First-principles data

Crystal  Space group  Method  Remark  Result
Nb2OTe2  P2/m  r²SCAN+rVV10  -  magnetic moment per formula unit 0.07 μB
V2SSeTe2  P3m1  HSE  another spin order may be lower  net magnetic moment 2.01 μB/formula unit
AlSc2YO6  Cmc2_1  r²SCAN  -  net moment 0.00 μB/formula unit
Nb2Mn2O7  Fd-3m  r²SCAN  -  magnetic moment per formula unit 0.00 μB
CsSbO2  C2/c  HSE  -  net moment 0.00 μB/formula unit
SeCl4O4  P-3  r²SCAN+D4  -  magnetic moment 0.00 μB/formula unit
Fe3Co5Li8O16  P2/m  r²SCAN+U  -  magnetic moment per formula unit 0.00 μB
Pt17Ge9  Amm2  r²SCAN  -  net moment m per formula unit 0.00 Bohr magnetons
CaTaN2  P63/mmc  r²SCAN  the magnetic order is undecided  net magnetisation 0.6 μB per formula unit
Hf2CaN3  C2/m  r²SCAN  -  magnetic moment 0.00 μB per formula unit
half-Heusler MnCoSb  F-43m  GGA-PBE  -  magnetic moment 3.01 μB/formula unit
GaIn4Hg6  P4/mmm  r²SCAN  -  magnetic moment per formula unit 0.00 μB